Computed values

AuSn on Ge(001) | r2SCAN with HSE06 band edges (remark: this method failed its lab check) | n-type Schottky barrier height 0.68 eV | p-type Schottky barrier height -0.03 eV
cubic platinum(111) on a trigonal silica(10-10) substrate, coincidence cell 3 | r2SCAN+rVV10 with HSE06 band edges (remark: this method failed a lab check: a barrier's change between two metals on one substrate) | n-type Schottky barrier height 4.60 eV | p-type Schottky barrier height 3.26 eV [experiment: Pt on SiO2 (amorphous): Schottky barrier for electrons 4.18 eV (film, 298 K, photoemission)]
cubic silver(110) on a cubic Ca<sub>3</sub>SnO(110) substrate | r2SCAN+rVV10 with HSE06 band edges (remark: this method failed a lab check: a barrier's change between two metals on one substrate) | n-type Schottky barrier height 0.708 eV | p-type Schottky barrier height -0.468 eV
a-Ge<sub>0.9</sub>Be<sub>0.1</sub>O<sub>1.9</sub>/4H-SiC interface | r2SCAN with hybrid band edges (remark: a learned potential made the glass; this method failed a lab check: barrier for electrons) | conduction band offset (insulator relative to the semiconductor) 0.093 eV
orthorhombic Cr<sub>3</sub>C(010) on a tetragonal barium titanate (110) substrate | r2SCAN+rVV10 with HSE06 band edges (remark: this method failed a lab check: a barrier's change between two metals on one substrate) | n-type Schottky barrier height 0.08 eV | p-type Schottky barrier height 3.20 eV
Fm-3m TiC(100) on Ia-3 In2O3(100) | r2SCAN+rVV10 with HSE06 band edges (remark: this method failed a lab check: a barrier's change between two metals on one substrate) | n-type Schottky barrier height -0.0837 eV | p-type Schottky barrier height 2.69 eV
orthorhombic Fe<sub>3</sub>Al<sub>2</sub>Si<sub>4</sub>(001) on a hexagonal lanthanum fluoride selenide (0001) substrate | r2SCAN+rVV10 with HSE06 band edges (remark: this method failed a lab check: a barrier's change between two metals on one substrate) | n-type Schottky barrier height -0.01 eV | p-type Schottky barrier height 2.46 eV
tetragonal niobium arsenide (101) on a hexagonal aluminum nitride (10-10) substrate | r2SCAN+rVV10 with HSE06 band edges (remark: this method failed a lab check: a barrier's change between two metals on one substrate) | n-type Schottky barrier height 2.62 eV | p-type Schottky barrier height 3.02 eV